Computed values

Zr<sub>4</sub>GeSn<sub>3</sub> in P-43m | r²SCAN | unit cell volume 269.5 Å³ | number of formula units Z 1 | volume per atom 33.69 Å³
Sc<sub>2</sub>Ag<sub>3</sub> in I4/mmm | r²SCAN | unit cell volume (10 atoms) 191.5 Å³
Li<sub>6</sub>TiCr<sub>2</sub>F<sub>18</sub> in P-3m1 | PBE+U | unit cell volume 295.1 Å³ | number of formula units Z 1
BiAsS<sub>3</sub> in Pnma | r2SCAN+rVV10 | unit cell volume (20 atoms) 495.6 Å³ | volume per atom 24.78 Å³
PdTeI in P4<sub>2</sub>/mmc | GGA-PBEsol | unit cell volume 348.7 Å³ | number of formula units Z 4
SrAg(SeO<sub>3</sub>)<sub>2</sub> in C2/c | r²SCAN | unit cell volume 656.8 Å³ | number of formula units Z 4
MgZn3Se4 in Cc | PET-OMAD-S (machine-learned potential) | unit cell volume (32 atoms) 745.4 Å³
CeSi<sub>2</sub> in I4<sub>1</sub>/amd | GGA-PBEsol | unit cell volume 230.3 Å³ | number of atoms in the cell 12
MoS3 in Imma | GGA-PBEsol | unit cell volume (Z = 4) 296.9 Å³
NiAs-type MgS | r²SCAN | unit cell volume 70.75 Å³ | number of atoms in the cell 4 | volume per atom 17.69 Å³
LiSn<sub>2</sub>As<sub>2</sub> in R-3m | BLYP | unit cell volume (hexagonal axes) 401.7 Å³ | number of formula units Z 3
Ti4Ni2O in Fd-3m | LAK | unit cell volume (Z = 16) 1494 Å³
TaMoCo<sub>3</sub>Cu in R3m | HSE | unit cell volume (hexagonal axes) 237.7 Å³ | number of formula units Z 3
NaBrCl<sub>2</sub> in P6<sub>3</sub>/mmc | rSCAN | unit cell volume (8 atoms) 236.7 Å³
ZrHf<sub>2</sub>S<sub>2</sub>Se<sub>4</sub> in P3m1 | vdW-DF | unit cell volume 240.5 Å³ | number of atoms in the cell 9
TiVMn<sub>3</sub>Sn in P3m1 | GGA-PBEsol | unit cell volume (6 atoms) 78.36 Å³